AgBaBr6 [R-3m] / PET-MAD-S 1.6 (machine-learned potential) / volume per atom 31.6 A^3/atom
thulium oxide iodide (TmOI) [P4/nmm], O monovacancy, in the growth that favours it most / r2SCAN+rVV10 with HSE06 band edges (remark: further charges may be stable) / defect formation enthalpy with the Fermi energy at midgap -0.23 eV
amorphous Hf39Zr36La25 oxynitride with 6% N / r2SCAN+rVV10 (remark: a learned potential made the glass) / mass density 7.14 g cm⁻³
Mg2SbH [P21/m] / r2SCAN shifted to the HSE06 gap / calculated onset–gap separation (E_onset − E_gap) 0.42 eV / direct absorption onset at α = 10 μm⁻¹ 3.10 eV / α_direct at λ = 589 nm 0.00 per μm / photovoltaic efficiency limit of a 0.5 μm film from direct optical transitions 8.7 %
FeCo3La4O12 [P-1] / r2SCAN+U and HSE06 / ω_LO,max 701 1/cm
Ca4H6BrCl [C2/m] / SevenNet-0 (machine-learned potential) / highest Gamma-point phonon wavenumber of the calculated cell 1275 1/cm / mixing enthalpy with respect to P-3m1 Ca2H3Br and P-3m1 Ca2H3Cl 0.696 meV per atom
CoNa2Cl2F2 [C2/m] / r2SCAN+U shifted to the HSE06 gap / direct absorption onset at α = 1 μm⁻¹ 5.76 eV / calculated onset–gap separation (E_onset − E_gap) 1.06 eV / direct absorption onset at α = 10 μm⁻¹ 5.83 eV / α_direct at λ = 589 nm 0.00 per μm / photovoltaic efficiency limit of a 0.5 μm film from direct optical transitions 0.0 %
AlPt3Sc2 [R-3m] / DFT (r2SCAN) / average Bader volume of Sc 11.1 Å^3 / average Bader volume of Pt 24.2 Å^3 / average Bader volume of Al 6.4 Å^3
Ir2Ta [C2/m] / DFT (r2SCAN) / EFG V_zz (Ta) 4.96 ×10²¹ V/m² / size of the Ta NMR quadrupolar coupling C_Q 380 MHz / highest ν_NQR(Ta) 81.4 MHz
AgCu4Zr [F-43m] / DFT (r2SCAN) / electron-phonon resistivity at 300 K 31.0 micro-ohm cm
CuNa2CsS2 [I4/mmm] / r2SCAN+rVV10 / energy above the convex hull 10 meV per atom / atomisation energy per atom 3.29 eV per atom / ρ 3.12 g cm⁻³
ZnMg3CsPAs2 [Pmm2] / DFT (r2SCAN) / formation energy -0.73 eV per atom
BaSrIn6 [Pmm2] / DFT (r2SCAN) / reflectance dip wavelength 570 nm / dip reflectivity R_dip 62 %
MnSr2O3S [P4/nmm] / DFT (r2SCAN) / bare plasma frequency ω_pl 1.59 eV / rms Fermi velocity ⟨v_F²⟩^(1/2) 3.24 ×10⁵ m/s / figure of merit ρ_0λ 71.4 ×10⁻¹⁶ Ω m² / minimum unscreened plasma frequency 0.06 eV / maximum Drude plasma frequency 1.95 eV / product of bulk resistivity and mean free path (ρ_0λ) along the optimal axis 47.6 ×10⁻¹⁶ Ω m²
CsPTeO5 [P-1] / r2SCAN + spin-orbit coupling / SOC-induced valence-band spin splitting 0.00 meV / coefficient α of the SOC-induced valence-band spin splitting 0.00 eV Å / spin splitting of the conduction band 0.00 meV / conduction-band spin-splitting coefficient α 0.00 eV Å
Cr4CdCuO8 [I-4m2] / r2SCAN+U / average Bader volume of Cu 11.6 Å^3 / average Bader volume of Cd 15.4 Å^3 / average Bader volume of Cr 7.8 Å^3 / average Bader volume of O 11.7 Å^3
FeNi2Se4 [C2/m] / DFT (r2SCAN) / volume dependence of the magnetic moment, ∂ln m/∂ln V 1.11 / inverse volume compressibility 67.4 GPa
GaLaTeO6 [P-31c], hole transport / HSE06 + spin-orbit coupling / 900 K Seebeck coefficient when doped to 1e+18 carriers per cubic centimeter 865 uV/K / 900 K Seebeck coefficient when doped to 1e+19 carriers per cubic centimeter 667 uV/K / 900 K Seebeck coefficient when doped to 1e+20 carriers per cubic centimeter 468 uV/K / 900 K Seebeck coefficient when doped to 1e+21 carriers per cubic centimeter 271 uV/K
PdCu2Rb3F9 [C2] / r2SCAN+U / average Rb Bader charge 0.91 e / average Cu Bader charge 1.42 e / average Pd Bader charge 1.30 e / average F Bader charge -0.76 e
MgHg5Se4Te2 [P3m1], +2% biaxial strain in the (0001) plane / PET-MAD-S 1.6 (machine-learned potential) / lowest zone-center optical phonon frequency (negative if imaginary) 15.36 1/cm
spinel Rh2MgO4(100) / r2SCAN+rVV10 / surface energy per unit area 1.88 J m-2
AlN(10-10) (P6_3mc) covered by BaAg5(10-10) (P6/mmm), lattice match 2 / r2SCAN+rVV10 / shortest distance across the interface 2.53 Å / interface dipole potential -1.20 eV
AlPt2Ru2Ti2(001) [I4/mmm], slab: large / DFT (r2SCAN) / F adsorption energy (r2SCAN) -0.27 eV
Nb3SiO6F6 [Im-3m] / DFT (r2SCAN) / RMS Fermi velocity v_F,rms 4.06 10⁵ m/s / unscreened plasma frequency along a 2.69 eV / ω_p (E ∥ b) 2.69 eV / ω_p (E ∥ c) 2.69 eV
SnRh2Ca2 [P4/mbm] / DFT (r2SCAN) / unscreened plasma energy of the conduction electrons 3.24 eV / lowest of the three principal unscreened plasma energies 3.08 eV / lowest plasmon energy 5.82 eV / α_s (opaque sample) 47 % / visible light transmittance of a 10 nm film 25 % / hyperbolic window width 0.00 eV
Sc2AsTe [R-3m], +3% uniaxial strain along [11-20] / DFT (r2SCAN) / electronic density of states near the Fermi level (within about 0.2 eV) 0.492 states/eV per atom / average electron speed at the Fermi level 4.451 10⁵ m/s / energy difference ΔE with respect to the unstrained lattice 7.279 meV per atom / axial stress under uniaxial loading (tensile positive) 3.302 GPa
ZnCrSnF6 [Cc] / r2SCAN+U / average electron effective mass 1.40 m_e
Mo4Ti2Ge3C3 [C2/c] / DFT (r2SCAN) / g(E_F) 0.56 per eV per atom
Zr7Cs2CCl18 [R-3] / r2SCAN+rVV10 / splitting between the top valence band and the next same-spin band 0.00 eV
Ba2Zn4AlGe3 [P-4m2] / DFT (r2SCAN) / unscreened plasma energy of the conduction electrons 3.88 eV / lowest of the three principal unscreened plasma energies 1.37 eV / lowest plasmon energy 12.32 eV / α_s (opaque sample) 46 % / visible light transmittance of a 10 nm film 22 % / hyperbolic window width 0.00 eV
NbSr2N3 [C2/c], Nb-on-Sr antisite, site 8f at 0.23 0.12 0.42 / hybrid DFT (HSE06) / (0/-) acceptor level above the valence band 2.92 eV / (0/-) acceptor level below the conduction band 0.44 eV
InCu4Ge [F-43m] / DFT (r2SCAN) / L* value 86 / CIELAB a* 4 / CIELAB b* (+ yellow, − blue) -1 / CIELAB chroma 4